Computed values

B6Cr2Sc in Immm; DFT-r2SCAN; magnitude of C_Q(Cr) 16.2 MHz; highest zero-field quadrupole resonance frequency of the Cr nuclei 8.25 MHz
Y2Al2Ge2C in I4/mmm; DFT-r2SCAN; CIE L* 78; a* value -1; CIELAB b* 8; C* 8
Ga12InY4 in Im-3m; DFT-r2SCAN; number of electrons in occupied 4s states per Ga atom 1.1; centroid of the occupied Ga 4s PDOS (E_F = 0) -6.36 eV; number of electrons in occupied 4p states per Ga atom 2.1; centroid of the occupied Ga 4p PDOS (E_F = 0) -3.62 eV
MnIr2 in I41/amd; DFT-r2SCAN; computed electronic band gap 0.00 eV
AlTi3 in Pm-3n; DFT-r2SCAN (remark: metallic, and in good metals electrons carry most of the heat); B/G ratio 1.83; v_l 6.75 km/s; transverse elastic wave velocity v_t 3.79 km/s; Debye velocity 4.22 km/s; Debye temperature θ_D 491 K; minimum lattice thermal conductivity κ_min 1.2 W/(m·K); vs experimental value: Ti0.75Al0.25 (alloy, α2): Debye temperature 495 K (calorimetric, low-temperature calorimetry)
Li4MnTiO6 in C2; r²SCAN+U; stiffness coefficient c11 295 GPa; stiffness coefficient c12 71.4 GPa; stiffness coefficient c13 35.7 GPa; stiffness coefficient c22 292 GPa; stiffness coefficient c23 32.1 GPa; stiffness coefficient c33 227 GPa
As2Ni5O12 in C2; a test of r²SCAN+U's magnetic order (no splitting calculated) (remark: not an altermagnet); HSE06-calculated average altermagnetic (AM) splitting of opposite-spin bands 0.000 eV
Ca3Au2Sn3 in Cmcm; DFT-r2SCAN; volume-normalised absorption cross-section of a small spherical particle in water over 400–700 nm 15 μm²/μm³; volume-normalised absorption cross-section of a small spherical particle in water over 700–1350 nm 6.3 μm²/μm³
MoNa2O2Te2 in C2/c; DFT-PBEsol (remark: doubtful); one-third of the trace of the high-frequency dielectric tensor 5.236; static refractive index n(0) averaged over directions 2.288
Br8Ca3Li2 in Cmce; r²SCAN+rVV10; energy above the convex hull 21 meV per atom; cohesive energy per atom 3.78 eV atom⁻¹; mass density 3.31 g/cc
CaP2 in P21/c, mobile electrons; r²SCAN+SOC (remark: The undoped crystal's own electrons and holes change the coefficient by 10 μV/K or more up to 10¹⁸ per cm³ at 900 K, and the second set's often at heavier doping and lower temperature too. Those values hang on the gap, and on giving electrons and holes the same relaxation time. r2SCAN usually makes a gap too narrow. HSE06 gives these bands a gap of 1.52 eV); absolute Seebeck coefficient S(T = 300 K) at doping level N = 1e+18 cm⁻³ -550 uV/K; absolute Seebeck coefficient S(T = 300 K) at doping level N = 1e+19 cm⁻³ -354 uV/K; absolute Seebeck coefficient S(T = 300 K) at doping level N = 1e+20 cm⁻³ -175 uV/K; absolute Seebeck coefficient S(T = 300 K) at doping level N = 1e+21 cm⁻³ -63 uV/K
CaO2Sr in P4/mmm; AM05; one-third of the trace of the high-frequency dielectric tensor 3.857; static refractive index n(0) averaged over directions 1.964; birefringence Δn (n_e − n_o) 0.001
Mn3P2 in P-4m2; DFT-r2SCAN; magnetization M 0.00 Bohr magnetons per atom
CrV3Se6 in P-1, at 600 K; DFT-r2SCAN; phononic part of the thermal conductivity for heat flow along the crystallographic a axis 1.1 W/(m·K); phonon thermal conductivity along b 1.1 W/(m·K); κ_L along c 1.0 W/(m·K)
Sr2CaIrO6 in I4/m; DFT-r2SCAN; first-order pressure coefficient of the electronic gap -11.2 meV/GPa; computed hydrostatic deformation potential of the gap (dE_g/dlnV) 1.39 eV; computed volume deformation potential of the minimum direct band gap 0.43 eV; d ln M/d ln V 0.10; modulus of hydrostatic compression 124 GPa
S5SbSc7(130) slab in Cmcm; DFT-r2SCAN; r2SCAN E_ads(NH3, molecular) -1.03 eV